Formula & Space group & Method & Result \\
\hline
FeHf(BO3)2 & R-3 & DFT (PBE) & total magnetic moment per formula unit 0.00 μB \\
Cs4MgBi2 & R-3m & r²SCAN+rVV10 & total spin moment 0.00 μB per formula unit \\